Simulation summary

Formula  Space group  Functional  Remark  ΔHf [eV atom⁻¹]  experiment
La2Ir2Cd  C2/c  r²SCAN  -  -0.69  -
BaCuSi2  Cmcm  GAM  -  0.03  -
CdMn2O4  Imma  LDA  doubtful: it includes the strain energy of another functional's geometry  -1.46  -
BSeF  R3m  r2SCAN+rVV10  -  -1.42  -
Cs8Cd8In7TiF48  P-1  r²SCAN  -  -2.84  -
K2Pt5Cu43  P3  r²SCAN  -  -0.04  -
γ-iron disilicide  -  r²SCAN  -  -0.07  FeSi2 (Cmce): formation enthalpy = -18.6 kcal/mol (298 K)
NiGa2TeO6  C2/c  r2SCAN+U  -  -1.66  -